rhombohedral Mg2LaAu4Zn (R-3m), (11-20) face, film 4.5 angstroms in thickness | r²SCAN+D3(BJ)-ATM | work function φ: 3.88 eV
CrB-type ScGa, (010) face | DFT-r2SCAN | work function φ: 3.27 eV
monoclinic Ni3Rh8 (C2/m), (11-1) face | DFT-r2SCAN | work function φ: 4.66 eV
tetragonal V6MoMn (P4/mmm), (100) face, outermost layer V3Mn, subsurface V3Mo | DFT-r2SCAN | work function φ: 4.62 eV
Sr2Si3 (Cmcm), (010) surface | DFT-r2SCAN | work function φ: 1.94 eV
B2 VRu, (211) face | DFT-r2SCAN | work function φ: 4.14 eV
tetragonal Ti4MoC4 (I4/m), (110) face, outermost layer Mo, subsurface TiC | DFT-r2SCAN | work function φ: 3.15 eV
VGa (P4/mmm), (001) surface, ending in Ga over V | DFT-r2SCAN | work function φ: 4.77 eV